Computed values

| formula | space group | case | method | result |
|---|---|---|---|---|
| Cu2InAlSe4 | No. 121 | Mg-for-Cu substitution (Mg_Cu) | r2SCAN with HSE06 band edges | (+/0) charge transition level above the VBM 1.16 eV; (+/0) charge transition level below the CBM 0.02 eV |
| HfS2 | No. 166 | H interstitial (H_i) | HSE06 hybrid DFT | (+/0) charge transition level above the VBM 1.76 eV; (+/0) charge transition level below the CBM 0.02 eV; (0/-) charge transition level above the VBM 1.76 eV; (0/-) charge transition level below the CBM 0.02 eV |